Computed values

With r2SCAN, we obtain for Ba₂Rh₅Si₄ (#69) a Fermi-level DOS projected onto Ba 5d orbitals (per eV per Ba atom) of 0.50, a Fermi-level DOS projected onto Rh 4d orbitals (per eV per Rh atom) of 0.49 and a Fermi-level DOS projected onto Si 3p orbitals (per eV per Si atom) of 0.42.